| compound | space group | theory | incompressibility [GPa] |
|---|---|---|---|
| AgAl2AsSe2 | I-4m2 | optB88-vdW | 57 |
| In2 Mg8 Pt1 | #71 | r²SCAN | 48 |
| Cr3 Ga1 Se8 Ti1 | #160 | r²SCAN | 57 |
| Cd1 Cu2 P8 | #14 | r2SCAN+rVV10 | 82 |
| chalcopyrite LiAlTe2 | - | r2SCAN+rVV10 | 32 |
| Ca1 In1 Ru1 | #62 | MACE-MPA-0 (machine-learned potential) | 67 |
| Ag1 Sb3 Te4 | #139 | MACE-MPA-0 (machine-learned potential) | 42 |
| K1 P2 Sb1 Se6 | #4 | r2SCAN+rVV10 | 19 |
| C11H7Cl2NS | #4 | r2SCAN+rVV10 | 12 |
| Ca1 Ga2 Mg2 N4 | #8 | r²SCAN | 130 |
| La3SbO3 | C2/m | r²SCAN | 86 |
| Mg1 Nb2 O9 Sr3 | #164 | r²SCAN | 151 |
| Hf2 N3 O2 Ta1 | #63 | r²SCAN | 216 |
| Ag1 Ba2 Cu1 | #160 | r2SCAN+rVV10 | 18 |
| Ag2 O3 Si1 | #36 | r²SCAN | 84 |
| Bi2 Co1 O8 Ru1 | #65 | r2SCAN+U | 158 |
| Al10 Gd1 Ru2 | #63 | r²SCAN | 123 |
| Cu3 Ni2 Pt2 | #12 | r²SCAN | 202 |
| Bi4 Co1 Rh3 S4 | #146 | PET-OMat-S (machine-learned potential) | 108 |
| C2H5N4O3PZn | #15 | r2SCAN+rVV10 | 22 |
| Co1 In1 Sc2 | #123 | r²SCAN | 85 |
| Pd4Ag3Zn | R-3m | PBEsol | 158 |
| half-Heusler TiIrAs | - | r²SCAN | 185 |
| In2 P4 Sr3 | #58 | r2SCAN+rVV10 | 49 |